Computed values

Fe₂Mn₉N₈ (C2/m) by r²SCAN -> largest local spin moment inside an integration sphere 3.38 μ_B
Mo₂FeKO₈ (P3̄m1) by r2SCAN+U -> largest local spin moment inside an integration sphere 4.05 μ_B